{"formula": "Ti2SiGe3", "sg": "C2", "xc": "r2SCAN", "volume of the conventional unit cell (12 atoms) [Å³]": 184.4}
{"formula": "orthorhombic In₃Al₂As₃Sb₂", "sg": "Imm2", "xc": "r2SCAN+D3(BJ)-ATM", "unit cell volume (20 atoms) [Å³]": 566.3}
{"formula": "pyrite-type PtSb2", "sg": "Pa-3", "xc": "HISS", "volume of the conventional unit cell (12 atoms) [Å³]": 267.1}
{"formula": "rhombohedral CaSc₂ZrO₆", "sg": "R3̄", "xc": "r2SCAN", "volume of the conventional unit cell (hexagonal axes) [Å³]": 402.4, "number of atoms in the cell": 30, "volume per atom [Å³]": 13.41}